Computed values

formula & symmetry & functional & result \\
\hline
FeIr$_{5}$ & #123 & DFT (r2SCAN) & elastic constant (C11) 634 GPa; elastic constant (C12) 141 GPa; elastic constant (C13) 222 GPa; elastic constant (C33) 501 GPa; elastic constant (C44) 228 GPa; elastic constant (C66) 163 GPa \\
NaSbF6 & Fm-3m & DFT (r2SCAN) & elastic constant (C11) 65.8 GPa; elastic constant (C12) 5.3 GPa; elastic constant (C44) 4.4 GPa \\